CaY2Se4 in Imma by r2SCAN and r2SCAN+rVV10 → static permittivity 13.5
beta-silicon nitride in P63/m, under uniaxial strain of -2.25% in the [11-20] direction, other dimensions fixed by DFT-PBEsol → static permittivity 8.2 [lab value: unstrained Si3N4 (β, P63/m): static permittivity = 7.9 (ceramic, 298 K)]